When ZrNbSi (P4/nmm) is calculated with r2SCAN meta-GGA, the Im ε$_{inter}$ at ħω = 0.5 eV is 40, the Im ε$_{inter}$ at ħω = 0.75 eV is 39, the Im ε$_{inter}$ at ħω = 1 eV is 36, the Im ε$_{inter}$ at ħω = 1.25 eV is 32, the Im ε$_{inter}$ at ħω = 1.5 eV is 25 and the Im ε$_{inter}$ at ħω = 2 eV is 19. When Ca$_{2}$YIn$_{3}$ (P4/mmm) is calculated with r2SCAN meta-GGA, the Im ε$_{inter}$ at ħω = 0.5 eV is 57, the Im ε$_{inter}$ at ħω = 0.75 eV is 38, the Im ε$_{inter}$ at ħω = 1 eV is 22, the Im ε$_{inter}$ at ħω = 1.25 eV is 20, the Im ε$_{inter}$ at ħω = 1.5 eV is 20 and the Im ε$_{inter}$ at ħω = 2 eV is 23.